First-principles data

When a fluorine-on-oxygen substitution (F_O) in ordered Sn0.75Ge0.25O2 (Immm) (site 8m at 0.27 0 0.19, in the growth that favours it most) is calculated with r²SCAN with HSE06 band edges, the defect formation energy ΔH_D,q (q = +1, E_F = E_V) is -2.46 eV and the defect formation energy ΔH_D,q (q = 0, E_F = E_V) is 0.39 eV.
When Cu2MnAl Heusler alloy (Fm-3m) is calculated with vdW-DF2, the net magnetic moment μ is 0.88 μB/atom. Measurements on it find a saturation moment per atom of 1.02 μB (printed as average moment per Mn atom).
We ran HSE06 on ordered Hf0.5Ti0.5ZrNiSi3 (Cm) and found that its calculated band gap is 0.00 eV.
We ran r²SCAN+rVV10 on C10H22Cl4N2Pt (P2_1/c) and found that its spin-orbit-corrected cohesive energy E_coh is 4.13 eV/atom.
We ran r²SCAN+U+rVV10 on UTiI6 (C2/m) and found that its G-modulus is 7.0 GPa, its E-modulus is 17.6 GPa, its Poisson's ratio is 0.25, its density is 5.31 g/cc, its hydrostatic bulk modulus is 11.3 GPa and its elastic anisotropy (universal index) is 1.7.
When hexagonal K2GeF6 (P6_3mc) is calculated with r2SCAN (remark: signs depend on the cell's orientation), the frequency-doubling coefficient d31 is 0.07 pm/V and the frequency-doubling coefficient d33 is 0.02 pm/V.
When CuGaI4 (I-4) is calculated with r²SCAN+rVV10, the Cu 3d electron count per atom (filled states) is 9.8, the band center ε_3d − E_VBM of occupied Cu states is -1.01 eV, the Ga 4s electron count per atom (filled states) is 1.1, the band center ε_4s − E_VBM of occupied Ga states is -7.56 eV, the Ga 4p electron count per atom (filled states) is 1.8 and the I 5p electron count per atom (filled states) is 5.2.
We ran PET-OMat-S (machine-learned potential) on YZr2N3 (P-3m1) and found that its elastic stiffness coefficient c44 is 154.5 GPa, its ν_H is 0.221, its longitudinal wave velocity of the polycrystalline aggregate is 7.601 km s⁻¹, its polycrystalline transverse sound velocity is 4.547 km s⁻¹ and its elastic Debye temperature θ_D is 639.8 K.
When a scandium–scandium defect pair (Sc_Mg–Sc_Mg) in MgO is calculated with HSE06, the total magnetic moment in charge state +2 is 0 μ_B, the total magnetic moment in charge state +1 is 1 μ_B and the total magnetic moment in charge state 0 is 2 μ_B.
We ran r2SCAN on BaMg4Pd2 (P4_2/mnm) and found that its spectral width of the hyperbolic regime is 0.00 eV and its mean imaginary part of the interband dielectric function from 800 to 2500 nm is 35.
We ran r2SCAN on alpha-Tb2S3 (at 600 K) and found that its phonon thermal conductivity (κ_ph) is 1.4 W/mK, its k_L (no isotope scattering) is 1.4 W/mK, its lattice thermal conductivity κ_L for 100 nm grains is 1.2 W/mK, its phononic thermal diffusivity is 0.73 mm²/s, its isochoric heat capacity per unit volume is 1.86 MJ/(m³ K) and its C_v-weighted anharmonic phonon linewidth as % of frequency is 4.7.
We ran r²SCAN+U on KUTiO5 (C2/c) and found that its calculated min. direct gap is 2.50 eV and its bandgap calculated with spin–orbit coupling (SOC) is 2.20 eV.
We ran r²SCAN+rVV10 on amorphous Hf60Al16Zr16Si8 oxide (remark: a learned potential made the glass) and found that its constant-volume specific heat (harmonic approximation, 500 K) is 0.401 J/g·K and its constant-volume specific heat (harmonic approximation, 600 K) is 0.417 J/g·K.
We ran r2SCAN on YBO2Te (Cmc2_1) and found that its DOS effective mass m_d* of the conduction band is 1.9 m_e, its N_C (300 K) is 6.5e+19 cm^-3, its energy separation to the next conduction band is 0.00 eV, its hole effective mass is 0.55 m_e, its DOS effective mass m*_DOS (holes) is 1.5 m_e and its effective density of states in the valence band at room temperature is 4.5e+19 cm^-3.
When electrons in alpha-PbO2-type MgF2 is calculated with r²SCAN with spin–orbit coupling, the thermoelectric power at 900 K and a carrier density of 1e+18 cm⁻³ is -555 μV/K, the thermoelectric power at 900 K and a carrier density of 1e+19 cm⁻³ is -358 μV/K and the thermoelectric power at 900 K and a carrier density of 1e+20 cm⁻³ is -173 μV/K.
When C12H10Co2O11S2 (C2/c) is calculated with r²SCAN+rVV10, the C46 is 3.0 GPa.
When Sn2S3 (R-3m) is calculated with vdW-DF-cx, the net magnetic moment μ is 0.00 μB/atom.
When NaTl3(SeO4)2 (P-3m1) is calculated with r2SCAN, the ab-plane effective electron mass is 0.62 m_e and the electron effective mass along c is 0.43 m_e.
When Mn3Ni2 (P4/mmm) (at 300 K) is calculated with r2SCAN, the median mean free path of heat carriers is 16 nm, the median v_g of heat-carrying phonons is 2.6 km s⁻¹ and the median lifetime of heat-carrying phonons is 6.5 ps.
We ran r²SCAN+U shifted to the HSE06 gap on BaVO3 (Cm) and found that its calculated absorption onset relative to the band gap is 0.29 eV, its photon energy hν at the 10 per micron onset of direct absorption is 1.36 eV, its optical absorption coefficient for vertical transitions at a wavelength of 589 nm is 28 per μm and its theoretical maximum power conversion efficiency of a 0.5 μm thick solar cell from direct absorption is 24.2 %.
We ran r2SCAN on Na3AgGe (Cmcm) and found that its L* value is 77, its colour parameter a* is 2, its b* (CIELAB color) is -2 and its C*_ab is 3.
When SrBiCuSe3 (P2_1/m) is calculated with r²SCAN with spin–orbit coupling (remark: The undoped crystal's own electrons and holes change the coefficient by 10 μV/K or more up to 10¹⁸ per cm³ at 300 K, up to 10¹⁹ at 600 K and up to 10²⁰ at 900 K, and the second set's often at heavier doping and lower temperature too. Those values, of which some even have their sign reversed, hang on the gap, and on giving electrons and holes the same relaxation time. r2SCAN usually makes a gap too narrow. HSE06 gives these bands a gap of 0.93 eV), the thermoelectric power of the undoped crystal along its lowest-resistivity direction at room temperature is -203 μV/K, the thermoelectric power of the undoped crystal along its lowest-resistivity direction at 600 K is -95 μV/K, the thermoelectric power of the undoped crystal along its lowest-resistivity direction at 900 K is -59 μV/K, the thermopower S at room temperature (undoped, direction of second-highest electrical conductivity) is -667 μV/K, the thermopower S at 600 K (undoped, direction of second-highest electrical conductivity) is -379 μV/K and the thermopower S at 900 K (undoped, direction of second-highest electrical conductivity) is -283 μV/K.
When AuCd3 (P63cm) is calculated with r2SCAN, the plasma frequency ω_p is 5.95 eV, the root mean square (RMS) electron velocity on the Fermi surface is 11.6 ×10⁵ m/s, the figure of merit ρ_0λ is 17.0 ×10⁻¹⁶ Ω m², the minimum unscreened plasma frequency is 5.24 eV, the maximum plasma frequency is 6.28 eV and the resistivity × MFP along the best axis is 15.8 ×10⁻¹⁶ Ω m².
We ran HSE06 on BaSr3O3 (Imm2) and found that its length of lattice vector a is 8.148 Å, its length of lattice vector b is 8.229 Å, its lattice parameter c is 11.56 Å, its density is 3.841 g/cc, its ⟨d_NN⟩ is 2.440 Å and its minimum first-shell distance around Sr is 2.399 Å.
We ran r²SCAN+rVV10 on Cu2As2Se5 (C2/m) (at 300 K) and found that its cutoff frequency for 50% of the phonon heat transport in 100 nm grains is 40 cm-1 and its cutoff frequency for 90% of the phonon heat transport in 100 nm grains is 114 cm-1.
When MgMnRh2 (R-3m) is calculated with r2SCAN, the V/N is 14.2 Å³/atom.
When Sr3Pd8Au (R-3m) is calculated with r2SCAN, the L* value is 79, the colour parameter a* is 1, the b* (CIELAB color) is 3 and the C*_ab is 3.
When an yttrium-on-molybdenum substitution (Y_Mo) in scheelite-type SrMoO4 (12.5% Y) is calculated with HSE06, the length of lattice vector a is 5.485 Å, the lattice parameter c is 12.04 Å, the ⟨d_NN⟩ (dopant site, 4-fold coordination) is 2.131 Å and the ΔV_atom/V_atom is 2.203 %.
We ran r²SCAN+U on NiAu2F8 (P2_1/c) and found that its ⟨V_Bader⟩(Ni) is 8.9 Å³, its ⟨V_Bader⟩(Au) is 17.2 Å³ and its ⟨V_Bader⟩(F) is 13.5 Å³.
When ordered In0.8Ga0.2P (I-4) (-1.5% uniaxial strain along [100]) is calculated with N12-SX, the calculated smallest direct gap is 1.762 eV. As measured, unstrained In0.8Ga0.2P (alloy, F-43m) has a band gap of 1.54 eV (single crystal, 300 K, direct, absorption).
When TaNiB (Pnma) is calculated with r2SCAN, the L* value is 78, the colour parameter a* is -1, the b* (CIELAB color) is 6 and the C*_ab is 6.
When Rh6ZnAgGa4 (I4/mmm) is calculated with r²SCAN+SOC, the V/N is 13.8 Å³/atom.